First-principles data

scandium vanadate (ScVO$_{4}$) (space group Cmcm) by DFT-r2SCAN → heat capacity at constant volume (50 K) 12.6 J/(mol K), heat capacity at constant volume (100 K) 42.0 J/(mol K), heat capacity at constant volume (200 K) 85.8 J/(mol K), heat capacity at constant volume (298 K) 108.6 J/(mol K), heat capacity at constant volume (600 K) 135.6 J/(mol K), heat capacity at constant volume (1000 K) 144.0 J/(mol K)
GaSc$_{2}$N (space group R-3m) by DFT-r2SCAN → E above hull 86 meV/atom, energy of cohesion 5.27 eV atom⁻¹, DOS at E$_{F}$ 0.46 per eV per atom, unrenormalized Sommerfeld coefficient γ$_{0}$ 4.36 mJ/(mol K²), density ρ 4.61 g/cm^3
ordered Hf$_{0.8}$Zr$_{0.2}$N (space group R3m) by r²SCAN, harmonic, at constant volume → harmonic heat capacity C$_{V}$ at 298 K (r2SCAN) 39.2 J/(mol K)
Zn$_{2}$Au$_{3}$Ag (space group Cmmm) by DFT-r2SCAN → E above hull 19 meV/atom, energy of cohesion 2.85 eV atom⁻¹, DOS at E$_{F}$ 0.24 per eV per atom, unrenormalized Sommerfeld coefficient γ$_{0}$ 3.36 mJ/(mol K²), density ρ 14.1 g/cm^3, DFT+SOC formation energy -0.168 eV atom⁻¹
Al$_{4}$RuCo$_{3}$ (space group Im-3m) by PBEsol+DMFT → γ$_{el}$ 5.944 mJ/(mol K²)
Au$_{3}$La$_{4}$Ge (space group Pmm2) by DFT-r2SCAN → E above hull 32 meV/atom, energy of cohesion 4.62 eV atom⁻¹, DOS at E$_{F}$ 0.77 per eV per atom, unrenormalized Sommerfeld coefficient γ$_{0}$ 14.40 mJ/(mol K²), density ρ 9.09 g/cm^3, DFT+SOC formation energy -0.913 eV atom⁻¹
YP$_{2}$O$_{7}$ (space group Pa-3) by DFT-r2SCAN → E above hull 157 meV/atom, energy of cohesion 5.69 eV atom⁻¹, DOS at E$_{F}$ 0.56 per eV per atom, unrenormalized Sommerfeld coefficient γ$_{0}$ 13.3 mJ/(mol K²), density ρ 2.53 g/cm^3
In$_{2}$GeS$_{4}$ (space group Pnma) by DFT-r2SCAN → heat capacity at constant volume (50 K) 50.4 J/(mol K), heat capacity at constant volume (100 K) 101.5 J/(mol K), heat capacity at constant volume (200 K) 147.7 J/(mol K), heat capacity at constant volume (298 K) 161.0 J/(mol K), heat capacity at constant volume (600 K) 170.8 J/(mol K), heat capacity at constant volume (1000 K) 173.6 J/(mol K)